Calculated properties

* InNbF6 (R-3): r2SCAN meta-GGA unit cell volume (hexagonal axes, 24 atoms) 453.6 Å³
* LiRuY2 (#225): r²SCAN+rVV10 cell volume 332.3 Å³, number of atoms in the cell 16, volume per atom 20.77 Å³